Computed values

| Formula | Space group | Theory | Real part of the dielectric constant at a wavelength of 633 nm | Imaginary permittivity ε″ at 633 nm |
|---|---|---|---|---|
| Al4 Co5 Fe1 | P4/mmm | r2SCAN | 3.6 | 20 |
| Au2 Ni1 Sc3 Zn3 | P6̄2m | r2SCAN | -7.0 | 19 |
| SrNi4As2 | R-3m | r2SCAN | -4.1 | 14 |
| Al1 Pd2 Zr3 | P4/mmm | r2SCAN | -4.1 | 16 |